First-principles data

Within PBEsol+DMFT, rhombohedral TiSTe in No. 166 is found to have an electronic specific heat coefficient Cel/T of 3.099 mJ/(mol K²).

Zr4Co2In4Sn in P2/m was studied in r²SCAN, where its ΔE_hull equals 22 meV per atom, its E_coh per atom equals 4.51 eV atom⁻¹, its DOS at the Fermi level equals 0.28 per eV per atom, its unrenormalised electronic heat capacity coefficient equals 7.3 mJ/(mol K²), its volumetric mass density equals 7.88 g cm⁻³ and its spin-orbit-corrected formation energy per atom equals -0.412 eV atom⁻¹.

HfZrVTeSe5 in P1 was studied in PBEsol+DMFT, where its electronic specific heat coefficient Cel/T equals 51.048 mJ/(mol K²).

Within PBEsol+DMFT, tetragonal Co₂TaSi₂ in No. 139 (remark: doubtful: differences from other cells or methods may come from unequal k-meshes, smearings or other settings) is found to have an electronic specific heat coefficient Cel/T of 5.970 mJ/(mol K²).

Within r2SCAN+rVV10, KTlHgSnTe4 in I222 is found to have a molar heat capacity at constant volume at 50 K of 124.8 J/(mol K), a molar heat capacity at constant volume at 100 K of 172.0 J/(mol K), a molar heat capacity at constant volume at 200 K of 191.2 J/(mol K), a molar heat capacity at constant volume at 298 K of 196.0 J/(mol K), a molar heat capacity at constant volume at 600 K of 198.4 J/(mol K) and a molar heat capacity at constant volume at 1000 K of 199.2 J/(mol K).

Within r2SCAN+rVV10, a-Si₁₆C₅₈N₁₄H₁₂ (at.%, ρ = 2.920 g/cm³) (remark: a learned potential made the glass; the glass is under strong stress; the alloy has partly unmixed) is found to have a S_vib at T = 300 K of 0.746 k_B per atom and a ZPE of 166 meV per atom.

Within PBEsol+DMFT, tetragonal Sr₂HfNiO₆ in No. 123 ((110) biaxial strain, ε = -2.25%) is found to have an electronic specific heat coefficient Cel/T of 3.61 mJ/(mol K²).

monoclinic TeSe₅ in No. 5 was studied in r2SCAN+rVV10, where its vibrational contribution to the entropy at 50 K equals 48.0 J/(mol K), its vibrational contribution to the entropy at 100 K equals 111.6 J/(mol K), its vibrational contribution to the entropy at 200 K equals 199.8 J/(mol K), its vibrational contribution to the entropy at 298 K equals 256.2 J/(mol K), its vibrational contribution to the entropy at 600 K equals 358.8 J/(mol K) and its vibrational contribution to the entropy at 1000 K equals 435.0 J/(mol K).

Within PBEsol+DMFT, orthorhombic WCo₅ in No. 65 (lattice parameters set to MnCo₅ values) is found to have an electronic specific heat coefficient Cel/T of 32.256 mJ/(mol K²).

triclinic La₄FeAl in No. 2 was studied in r²SCAN, where its ΔE_hull equals 120 meV per atom, its E_coh per atom equals 4.05 eV atom⁻¹, its DOS at the Fermi level equals 0.85 per eV per atom, its unrenormalised electronic heat capacity coefficient equals 12.00 mJ/(mol K²) and its volumetric mass density equals 5.88 g cm⁻³.

Within r²SCAN, hexagonal La₂O₂Te in No. 194 is found to have a molar heat capacity at constant volume at 50 K of 34.5 J/(mol K), a molar heat capacity at constant volume at 100 K of 70.5 J/(mol K), a molar heat capacity at constant volume at 200 K of 102.0 J/(mol K), a molar heat capacity at constant volume at 298 K of 113.0 J/(mol K), a molar heat capacity at constant volume at 600 K of 121.5 J/(mol K) and a molar heat capacity at constant volume at 1000 K of 123.5 J/(mol K).

Within r²SCAN, monoclinic Ni₈B₂As in No. 12 is found to have a ΔE_hull of 73 meV per atom, an E_coh per atom of 4.94 eV atom⁻¹, a DOS at the Fermi level of 0.61 per eV per atom, an unrenormalised electronic heat capacity coefficient of 15.7 mJ/(mol K²) and a volumetric mass density of 8.56 g cm⁻³.